DFT (r2SCAN) gives GeO₂ [Ima2] a splitting of the top two valence bands of 0.00 eV. r²SCAN+rVV10 gives Rb₂Li₂HfTe₄ [C222] a splitting of the top two valence bands of 0.83 eV. DFT (r2SCAN) predicts that Ce₃ThO₈ [Pm3̄m] has a splitting of the top two valence bands of 0.23 eV. DFT (r2SCAN) predicts that Pb₂OBrF [Cmme] has a splitting of the top two valence bands of 0.00 eV. DFT (r2SCAN) predicts that CeZnSbN [P4/nmm] has a splitting of the top two valence bands of 0.00 eV. DFT (r2SCAN) gives SrGe3S4 [Pm] a splitting of the top two valence bands of 0.02 eV. r²SCAN+rVV10 gives LiPbAcS₃ [P2₁/m] a splitting of the top two valence bands of 0.18 eV. DFT (r2SCAN) predicts that Bi₆TiO₈(PO₄)₂ [C2] has a splitting of the top two valence bands of 0.01 eV.